Calculated properties

According to r²SCAN, Ba3InTc2O9 in P63/mmc has a nearest-neighbour Tc–O distance of 1.95 Å, a nearest-neighbour In–O distance of 2.14 Å and a nearest-neighbour Ba–O distance of 2.85 Å. At the r²SCAN+rVV10 level, orthorhombic CsEuMgS₃ in Cmcm, orthorhombic shows a nearest-neighbour Mg–S distance of 2.41 Å, a nearest-neighbour Eu–S distance of 2.81 Å and a nearest-neighbour Cs–S distance of 3.53 Å. According to r²SCAN+rVV10, C12H10N2NiO4 in C2/c has a nearest-neighbour H–C distance of 1.08 Å, a nearest-neighbour C–O distance of 1.25 Å, a nearest-neighbour N–C distance of 1.34 Å and a nearest-neighbour Ni–O distance of 2.04 Å. According to r²SCAN, Sc2NiPtAs2 in Pm has a nearest-neighbour Ni–As distance of 2.47 Å, a nearest-neighbour Sc–Ni distance of 2.52 Å and a nearest-neighbour Pt–As distance of 2.60 Å. According to r²SCAN, cubic V₆NiRh in Pm-3, cubic has a closest V–V contact distance of 2.31 Å, a nearest-neighbour V–Ni distance of 2.62 Å and a nearest-neighbour V–Rh distance of 2.63 Å. At the r²SCAN level, BaRhPdSn2 in P4/nmm shows a nearest-neighbour Rh–Sn distance of 2.65 Å, a nearest-neighbour Pd–Sn distance of 2.74 Å and a nearest-neighbour Ba–Pd distance of 3.53 Å. According to r²SCAN+rVV10, rhombohedral Cs₃Ho₃PuS₈ in R-3m, rhombohedral has a nearest-neighbour Pu–S distance of 2.71 Å, a nearest-neighbour Ho–S distance of 2.73 Å and a nearest-neighbour Cs–S distance of 3.48 Å. At the r²SCAN level, orthorhombic K₂PbCu(NO₂)₆ in Fmmm, orthorhombic shows a nearest-neighbour N–O distance of 1.24 Å, a nearest-neighbour Cu–N distance of 2.03 Å, a nearest-neighbour Pb–O distance of 2.75 Å and a nearest-neighbour K–O distance of 3.05 Å. According to r²SCAN, monoclinic BaNi₂Ga₂ in P2₁/c, monoclinic has a nearest-neighbour Ni–Ga distance of 2.33 Å and a nearest-neighbour Ba–Ni distance of 3.11 Å. At the r²SCAN+U+rVV10 level, tetragonal CuFeBr₄ in I-4, tetragonal shows a nearest-neighbour Fe–Br distance of 2.37 Å and a nearest-neighbour Cu–Br distance of 2.41 Å. At the r²SCAN level, monoclinic Ti₃Ni₂Pd₂As₄ in Pm, monoclinic shows a nearest-neighbour Ni–As distance of 2.33 Å, a nearest-neighbour Pd–As distance of 2.43 Å and a nearest-neighbour Ti–As distance of 2.48 Å. At the r²SCAN level, hexagonal NbFeB₄ in P6/mmm, hexagonal shows a closest B–B contact distance of 1.77 Å, a nearest-neighbour Fe–B distance of 2.28 Å and a nearest-neighbour Nb–B distance of 2.43 Å. According to r²SCAN, monoclinic YZrTaN₃ in P2₁/m, monoclinic has a nearest-neighbour Ta–N distance of 2.15 Å, a nearest-neighbour Zr–N distance of 2.24 Å and a nearest-neighbour Y–N distance of 2.38 Å. At the r²SCAN+U level, monoclinic Eu₂Cr₂O₇ in C2/m, monoclinic shows a nearest-neighbour Cr–O distance of 1.73 Å and a nearest-neighbour Eu–O distance of 2.35 Å. At the r²SCAN level, cubic GaMo₄Te₄Se₄ in F-43m, cubic shows a nearest-neighbour Mo–Se distance of 2.48 Å and a nearest-neighbour Ga–Te distance of 2.55 Å. At the r²SCAN level, YZnGe2 in I4/mmm shows a nearest-neighbour Zn–Ge distance of 2.59 Å, a closest Ge–Ge contact distance of 2.83 Å and a nearest-neighbour Y–Ge distance of 2.98 Å.